* Mn₃Br₇Cl (P3m1): HSE06 theoretical band gap 0.0 eV
* PdTeSe (P3m1): HISS theoretical band gap 0.0 eV
* Mg₃CdS₄ (R-3m): HSE06 theoretical band gap 2.9 eV
* UInMgCl₆ (P-31c): HSE06 theoretical band gap 3.0 eV
* Ti₂ScS₄ (C2/m): HSE06 theoretical band gap 0.4 eV
* MnCuNaSe₂S (Cmcm): HSE06 theoretical band gap 0.0 eV
* chalcopyrite SnCdAs₂: HSE06 theoretical band gap 0.2 eV; vs experiment: band gap 0.26 eV (chalcopyrite)
* NiPd₂VGe₂ (P2₁/m), (100) face, 12.4-Å-thick slab: HSEsol theoretical band gap 0.0 eV